First-principles data

Q: What does r2SCAN give for Th₂Si₃ [#44]?
A: The magnetic moment is 0.00 μB/formula unit.

Task: estimate the r2SCAN+rVV10 result for HgMgGeTe₄ [#82].
Answer: total spin moment per formula unit 0.00 μB